Calculated properties

Crystal, Symmetry, experimental value, Functional, Result
SrGe2B2O8, "Pnma, No. 62", -, r²SCAN, shear modulus 52.7 GPa; Young's modulus 133 GPa; Poisson ratio 0.27; density 4.13 g/cm³; hydrostatic bulk modulus 91.3 GPa; universal anisotropy index 0.53
BPON2, "Cc, No. 9", -, r²SCAN, shear modulus 155 GPa; Young's modulus 349 GPa
PON, Cc, "PON (cristobalite-type, I-42d): bulk modulus 83 GPa (298 K, nonhydrostatic compression, Birch-Murnaghan fit spanning a subtle transition at 12-20 GPa, synchrotron X-ray diffraction)", r²SCAN, shear modulus 57.8 GPa; Young's modulus 130 GPa; Poisson ratio 0.13; density 2.69 g/cm³; hydrostatic bulk modulus 54.3 GPa; universal anisotropy index 0.80
Ba-Au-Al compound Ba3Au2Al9, "Immm, No. 71", -, r²SCAN, shear modulus 36.0 GPa; Young's modulus 87.5 GPa; Poisson ratio 0.21; density 5.11 g/cm³; hydrostatic bulk modulus 47.7 GPa; universal anisotropy index 0.47
Ni-Pd compound Ni2Pd5, "I4/mmm, No. 139", -, r²SCAN, shear modulus 63.8 GPa; Young's modulus 172 GPa; Poisson ratio 0.35; density 11.2 g/cm³; hydrostatic bulk modulus 190 GPa; universal anisotropy index 1.1
Nb3Re2N4 (niobium rhenium nitride), "P6_3/mmc, No. 194", -, r²SCAN, shear modulus 229 GPa; Young's modulus 567 GPa
SrZnAsO, "P-3m1, No. 164", -, r²SCAN, shear modulus 36.6 GPa; Young's modulus 94.0 GPa; Poisson ratio 0.28; density 5.16 g/cm³; hydrostatic bulk modulus 72.7 GPa; universal anisotropy index 0.72
Ta-Cr-Al compound Ta3Cr8Al, "P3m1, No. 156", -, r²SCAN, shear modulus 92.5 GPa; Young's modulus 246 GPa; Poisson ratio 0.33; density 10.2 g/cm³; hydrostatic bulk modulus 244 GPa; universal anisotropy index 0.11